| crystal | space group | case | method | splitting between majority- and minority-spin conduction band minima in r²SCAN-based G0W0 [eV] | exchange splitting of the valence band maximum from G₀W₀ on top of r²SCAN [eV] |
|---|---|---|---|---|---|
| beta-MnO2 | P42/mnm | start: r²SCAN | G0W0 from r2SCAN | 0.00 | 0.00 |